Computed values

| Crystal | Space group | Method | Result |
|---|---|---|---|
| Sr2La2CuTi3O12 | P4/mmm | r2SCAN+U | unit cell volume (20 atoms) 253.6 Å³ |
| Mo2CH | P63/mmc, hexagonal | DFT (r2SCAN) | volume of the unit cell 81.04 Å³; number of formula units Z 2; volume per atom 10.13 Å³ |
| In4GaAs4P | Imm2 | hybrid DFT (HSE06) | unit-cell volume 534.4 Å³; number of formula units Z 2 |
| LiGe3SbTe5 | R3m, rhombohedral | HSE06+D3 | cell volume (hexagonal axes, Z = 3) 768.6 Å³; volume per atom 25.62 Å³ |
| CaCs2S2 | R-3m, rhombohedral | r2SCAN+rVV10 | unit cell volume (hexagonal axes) 517.2 Å³; number of formula units Z 3 |
| Zn2Ag5Ba | Immm, orthorhombic | PET-OMat-S (machine-learned potential) | unit cell volume 350.5 Å³; number of formula units Z 2; volume per atom 21.91 Å³ |
| SnPbSe2 | R-3m, rhombohedral | DFT (LDA) | unit-cell volume (hexagonal axes) 316.1 Å³; number of formula units Z 3; volume per atom 26.34 Å³ |
| V5Nb | P2/m, monoclinic | DFT (r2SCAN) | conventional cell volume 84.58 Å³; number of formula units Z 1 |
| AuPdHf | I4mm, tetragonal | PET-OMat-S (machine-learned potential) | volume of the conventional unit cell 107.0 Å³; number of atoms in the cell 6 |
| ScMn2B4 | Immm | DFT (r2SCAN) | cell volume V 128.5 Å³; number of formula units Z 2 |
| WZrLi2N4 | Pc, monoclinic | DFT (r2SCAN) | unit cell volume (Z = 2) 196.6 Å³; volume per atom 12.29 Å³ |
| Al2CoLaAg | P4/mmm, tetragonal | DFT-PBEsol | unit-cell volume (5 atoms) 98.88 Å³ |
| GaSc2N3 | I4/mmm, tetragonal | DFT-PBE | volume of the conventional unit cell (12 atoms) 132.7 Å³ |
| PtPdBa2 | Pmma, orthorhombic | DFT (r2SCAN) | cell volume 246.2 Å³; number of formula units Z 2 |
| Hg7InS6Cl5 | P-1 | BEEF-vdW | volume of the conventional unit cell (38 atoms) 1096 Å³ |
| ordered AlP0.75As0.25 | Amm2, orthorhombic | PET-OMAD-S+D3(BJ) (machine-learned potential) | volume of the unit cell (16 atoms) 328.0 Å³ |
| Hg4BeSe2Te3 | R3m | GAM | conventional cell volume (hexagonal axes) 1013 Å³; number of atoms in the cell 30 |
| Hf2ZrFe4Ge4 | Immm | DFT-PBEsol | cell volume 322.9 Å³; number of formula units Z 2 |
| Sn3PbCs4Cl12 | Im-3m, cubic | r2SCAN+rVV10 | unit-cell volume 1366 Å³; number of atoms in the cell 40 |
| CuIr4 | I4/m, tetragonal | hybrid DFT (HSE06) | cell volume V 136.0 Å³; number of formula units Z 2; volume per atom 13.60 Å³ |
| Sn2Pt2La | I4/mmm, tetragonal | MS-PBEl | unit cell volume 225.3 Å³; number of atoms in the cell 10 |
| double perovskite YBa2SbO6 | Fm-3m, cubic | DFT-PBEsol | unit cell volume (40 atoms) 592.2 Å³; volume per atom 14.80 Å³ |
| cubic NO2 | Im-3 | HSE06+D3(BJ) | volume of the unit cell 474.7 Å³; number of atoms in the cell 36 |
| RhPt5Ru4 | P4/mmm | MACE-MPA-0 (machine-learned potential) | cell volume (Z = 1) 146.9 Å³; volume per atom 14.69 Å³ |